First-principles data

Task: estimate the r2SCAN result for TbMoO₄F [P2₁/c].
Answer: Fröhlich coupling constant α for electrons 6.29, hole–LO-phonon Fröhlich coupling αh 5.68 and mean LO phonon frequency ωLO 53 meV

Task: estimate the r2SCAN result for Mg₂Zn₃SeS₄ [I4̄m2].
Answer: Fröhlich coupling constant α for electrons 0.667, polaron binding energy E_pol (electron) 29 meV, polaron mass for electrons 0.25 mₑ and mean LO phonon frequency ωLO 43 meV

Q: What does r²SCAN+rVV10 and r²SCAN give for HfP₂S₆ [R3]?
A: The Fröhlich coupling constant α for electrons is 1.19, the polaron binding energy E_pol (electron) is 47 meV and the mean LO phonon frequency ωLO is 39 meV.

Q: What does r2SCAN give for MgGa₂TiO₆ [R3]?
A: The Fröhlich coupling constant α for electrons is 4.89, the polaron binding energy E_pol (electron) is 436 meV, the hole–LO-phonon Fröhlich coupling αh is 4.04, the polaron binding energy Ep (holes) is 356 meV and the mean LO phonon frequency ωLO is 83 meV.

Task: estimate the r2SCAN result for Mg2Ge3O8 [C2/m].
Answer: Fröhlich coupling constant α for electrons 1.50, polaron binding energy E_pol (electron) 128 meV, polaron mass for electrons 0.46 mₑ, hole–LO-phonon Fröhlich coupling αh 5.62 and mean LO phonon frequency ωLO 84 meV

Task: estimate the r2SCAN result for pyrite-type ZnSe2 [Pa-3].
Answer: Fröhlich coupling constant α for electrons 0.842, polaron binding energy E_pol (electron) 18 meV, polaron mass for electrons 0.51 mₑ, hole–LO-phonon Fröhlich coupling αh 0.974, polaron binding energy Ep (holes) 21 meV and m* (hole polaron) 0.55 mₑ

Q: What does r2SCAN give for CuCo₄AlSe₈ [F4̄3m]?
A: The Fröhlich coupling constant α for electrons is 0.042, the polaron binding energy E_pol (electron) is 1.4 meV, the polaron mass for electrons is 0.82 mₑ, the hole–LO-phonon Fröhlich coupling αh is 0.072, the polaron binding energy Ep (holes) is 2.5 meV and the m* (hole polaron) is 4.1 mₑ.

Task: estimate the r2SCAN result for cesium magnesium phosphate [P2₁/c].
Answer: Fröhlich coupling constant α for electrons 4.51, polaron binding energy E_pol (electron) 152 meV, polaron mass for electrons 1.4 mₑ, hole–LO-phonon Fröhlich coupling αh 17.6 and mean LO phonon frequency ωLO 32 meV

Q: What does r²SCAN+rVV10 and r²SCAN give for BaB₂S₄ [R3̄c]?
A: The Fröhlich coupling constant α for electrons is 4.06, the polaron binding energy E_pol (electron) is 97 meV, the polaron mass for electrons is 5.0 mₑ and the mean LO phonon frequency ωLO is 22 meV.

Task: estimate the r2SCAN result for PbFCl-type barium fluorochloride.
Answer: Fröhlich coupling constant α for electrons 3.68, polaron binding energy E_pol (electron) 125 meV, polaron mass for electrons 1.3 mₑ, hole–LO-phonon Fröhlich coupling αh 7.51 and mean LO phonon frequency ωLO 32 meV

Q: What does r2SCAN give for erbium hydroxide [P6₃/m]?
A: The Fröhlich coupling constant α for electrons is 2.86, the polaron binding energy E_pol (electron) is 186 meV, the polaron mass for electrons is 1.0 mₑ, the hole–LO-phonon Fröhlich coupling αh is 4.22, the polaron binding energy Ep (holes) is 276 meV and the mean LO phonon frequency ωLO is 63 meV.

Q: What does r2SCAN give for Dy₃NS₃ [Pnma]?
A: The Fröhlich coupling constant α for electrons is 1.43, the polaron binding energy E_pol (electron) is 59 meV, the polaron mass for electrons is 0.67 mₑ, the hole–LO-phonon Fröhlich coupling αh is 2.03, the polaron binding energy Ep (holes) is 87 meV and the mean LO phonon frequency ωLO is 41 meV.

Q: What does r2SCAN give for SrHf4(AsO4)6 [R-3]?
A: The Fröhlich coupling constant α for electrons is 3.17, the polaron binding energy E_pol (electron) is 177 meV, the polaron mass for electrons is 1.1 mₑ and the mean LO phonon frequency ωLO is 53 meV.

Task: estimate the r2SCAN result for Mg₂InTaN₄ [I4̄2m].
Answer: Fröhlich coupling constant α for electrons 1.15, polaron binding energy E_pol (electron) 91 meV and mean LO phonon frequency ωLO 78 meV

Q: What does r2SCAN give for Ca₂ZrO₄ [Pbam]?
A: The Fröhlich coupling constant α for electrons is 3.00, the polaron binding energy E_pol (electron) is 223 meV, the polaron mass for electrons is 2.0 mₑ, the hole–LO-phonon Fröhlich coupling αh is 6.04 and the mean LO phonon frequency ωLO is 71 meV.

Task: estimate the r2SCAN result for Cu₃TeS₃F [R3m].
Answer: Fröhlich coupling constant α for electrons 0.725, polaron binding energy E_pol (electron) 15 meV, polaron mass for electrons 0.60 mₑ, hole–LO-phonon Fröhlich coupling αh 0.775, polaron binding energy Ep (holes) 16 meV and m* (hole polaron) 0.82 mₑ